Computed values

* B1 PbTe, (100) facet, terminated by PbTe over PbTe, from the bulk band edges: r2SCAN+rVV10 surface ionization energy 4.82 eV; vs experiment: PbTe (Fm-3m): surface ionisation energy 5 eV (sum of gap and electron affinity)
* Ac2ScMoO6 in P21/c: r2SCAN+U mean Bader basin volume (Sc) 8.1 Å³, mean Bader basin volume (Ac) 20.8 Å³, mean Bader basin volume (Mo) 11.9 Å³, mean Bader basin volume (O) 13.1 Å³